DFT results

DFT-r2SCAN gives MgAu5Zn4 (P4/mmm) an interband contribution to ε_2 at 3 eV of 6.5 and an interband contribution to ε_2 at 5 eV of 3.8. DFT-r2SCAN gives CuAuGe (P4/nmm) an interband contribution to ε_2 at 0.5 eV of 73, an interband contribution to ε_2 at 0.75 eV of 28, an interband contribution to ε_2 at 1 eV of 18, an interband contribution to ε_2 at 1.25 eV of 31, an interband contribution to ε_2 at 1.5 eV of 29 and an interband contribution to ε_2 at 2 eV of 25. r²SCAN+rVV10 predicts that BiCu2Te2 (P63/mmc) has an interband contribution to ε_2 at 0.5 eV of 10, an interband contribution to ε_2 at 0.75 eV of 11, an interband contribution to ε_2 at 1 eV of 22, an interband contribution to ε_2 at 1.25 eV of 35, an interband contribution to ε_2 at 1.5 eV of 38 and an interband contribution to ε_2 at 2 eV of 29. DFT-r2SCAN gives SrCaPd4Ge2 (P-6m2) an interband contribution to ε_2 at 0.5 eV of 30, an interband contribution to ε_2 at 0.75 eV of 12, an interband contribution to ε_2 at 1 eV of 6.6, an interband contribution to ε_2 at 1.25 eV of 8.1, an interband contribution to ε_2 at 1.5 eV of 9.4 and an interband contribution to ε_2 at 2 eV of 4.9.